{"formula": "In2Se3TeZn", "sg": "P1, No. 1", "case": "Va_Zn", "xc": "r²SCAN+rVV10 with HSE06 band edges", "(2-/-) level relative to the valence band maximum [eV]": 0.96, "(2-/-) level's depth below the conduction band minimum [eV]": 0.70}
{"formula": "non-crystalline Hf16.67Si16.67O66.67", "case": "Nb_Hf, ⟨…⟩ over sites", "xc": "HSE06", "remark": "this method failed its lab check; a learned potential made the glass", "effective Hubbard correlation energy U of the defect in the 0 charge state [eV]": 0.98}
{"formula": "BrCdCu2I3", "sg": "Cm, No. 8", "xc": "HSE06", "computed Eg [eV]": 2.39}
{"formula": "MoRu2Si3Zr3", "sg": "Amm2, No. 38", "case": "(010)-oriented surface, 11.8 Å thick layer", "xc": "PBEsol", "surface energy per unit area [J m⁻²]": 2.75}